First-principles data

Calculations on a film of Zr$_2$Rh on Ge(001) with r²SCAN yield an interface energy of -0.68 J/m².